First-principles data

At the SevenNet-0 (machine-learned potential) level, GaZr₂N (space group R3̄m) shows a volume of the conventional unit cell (hexagonal axes, Z = 3) of 198.3 Å³.

According to optB88-vdW, InGa2AlSb4 (space group P-42m) has a volume of the conventional unit cell of 255.9 Å³ and a number of formula units Z of 1.

According to PBEsol, Cd₃Y₄F₁₈ (space group I4̄3m) has a volume of the conventional unit cell of 606.0 Å³ and a number of atoms in the cell of 50.

At the r2SCAN level, SnBe₂P₂Se (space group I4̄m2) shows a volume of the conventional unit cell (Z = 2) of 229.9 Å³.

At the PBE level, hexagonal zinc telluride (space group P6₃mc) shows a volume of the conventional unit cell of 118.3 Å³ and a number of atoms in the cell of 4.

At the r2SCAN level, Li2ScIO6 (space group R3) shows a volume of the conventional unit cell (hexagonal axes, 30 atoms) of 312.3 Å³ and a volume per atom of 10.41 Å³.

At the r2SCAN+rVV10 level, AlSbSiO₆ (space group P4₂nm) shows a volume of the conventional unit cell (18 atoms) of 167.0 Å³.

According to PET-OMAD-S+D3(BJ) (machine-learned potential), MgHgS2 (space group R3m) has a volume of the conventional unit cell (hexagonal axes, 12 atoms) of 277.7 Å³.

At the r2SCAN+rVV10 level, Ir₃ThKSi₂B (space group P4/nmm) shows a volume of the conventional unit cell (Z = 2) of 332.6 Å³.

According to LDA, AuSF (space group C2/m) has a volume of the conventional unit cell of 198.5 Å³, a number of atoms in the cell of 12 and a volume per atom of 16.54 Å³.

At the HSE06 level, NiIr₂ (space group P3̄m1) shows a volume of the conventional unit cell of 40.21 Å³, a number of formula units Z of 1 and a volume per atom of 13.40 Å³.

At the HSE06 level, Mg4SSe2Te (space group Pmm2) shows a volume of the conventional unit cell of 216.4 Å³ and a number of formula units Z of 1.

According to PBEsol, MoW (space group P2/m) has a volume of the conventional unit cell of 93.24 Å³, a number of formula units Z of 3 and a volume per atom of 15.54 Å³.

At the MACE-MPA-0 (machine-learned potential) level, CuAgCs₂O₂ (space group C2/m) shows a volume of the conventional unit cell of 347.2 Å³, a number of atoms in the cell of 12 and a volume per atom of 28.93 Å³.

At the MACE-MPA-0 (machine-learned potential) level, WTa2Ge2Si4 (space group C2) shows a volume of the conventional unit cell of 262.1 Å³ and a number of formula units Z of 2.

According to PET-OMat-S (machine-learned potential), Al₅CoPdSr (space group Imm2) has a volume of the conventional unit cell of 296.0 Å³, a number of atoms in the cell of 16 and a volume per atom of 18.50 Å³.

According to r2SCAN, cesium hexafluoroosmate(V) (space group R3̄) has a volume of the conventional unit cell (hexagonal axes, 24 atoms) of 427.7 Å³.

According to r2SCAN, Cs3ScF6 (space group Fm-3m) has a volume of the conventional unit cell (40 atoms) of 894.7 Å³.

At the r2SCAN+rVV10 level, SnRhS₄ (space group C2/m) shows a volume of the conventional unit cell (12 atoms) of 239.6 Å³ and a volume per atom of 19.97 Å³.

According to r2SCAN, LiHC₂O₂ (space group P1̄) has a volume of the conventional unit cell (12 atoms) of 116.8 Å³.

According to PET-OMat-S (machine-learned potential), monoclinic Gd2O3 (space group C2/m) has a volume of the conventional unit cell of 442.4 Å³ and a number of atoms in the cell of 30.

According to r2SCAN, Pd₂CaAs₂ (space group I4/mmm) has a volume of the conventional unit cell (Z = 2) of 189.2 Å³.

At the PBEsol level, SnSi₇ (space group P3m1) shows a volume of the conventional unit cell (8 atoms) of 172.5 Å³ and a volume per atom of 21.57 Å³.

At the HSE06 level, IrLi₂AgH₆ (space group P3̄m1) shows a volume of the conventional unit cell (Z = 1) of 107.7 Å³.

At the r2SCAN level, delafossite AgInO2 (space group R-3m) shows a volume of the conventional unit cell (hexagonal axes) of 177.0 Å³ and a number of atoms in the cell of 12.

At the SevenNet-l3i5 (machine-learned potential) level, copper indium telluride (space group Fdd2) shows a volume of the conventional unit cell of 999.3 Å³, a number of formula units Z of 8 and a volume per atom of 31.23 Å³.

At the mBEEF level, Li₂RbCsSe₂ (space group P4mm) shows a volume of the conventional unit cell of 168.8 Å³, a number of formula units Z of 1 and a volume per atom of 28.14 Å³.

At the r2SCAN level, TiNi₂Ge (space group P6₃/mmc) shows a volume of the conventional unit cell of 103.3 Å³ and a number of formula units Z of 2.

According to r2SCAN, trirutile-type lithium hexafluorotitanate has a volume of the conventional unit cell (Z = 2) of 189.7 Å³ and a volume per atom of 10.54 Å³.

According to LDA, MnRu₂ (space group P3̄m1) (remark: not the ground state; doubtful) has a volume of the conventional unit cell of 37.91 Å³ and a number of formula units Z of 1.

At the r2SCAN level, Pt₃Ca (space group Pm3̄m) shows a volume of the conventional unit cell of 67.32 Å³ and a number of formula units Z of 1.

At the PBEsol level, Y2TcH6 (space group Fm-3m) shows a volume of the conventional unit cell (Z = 4) of 349.2 Å³.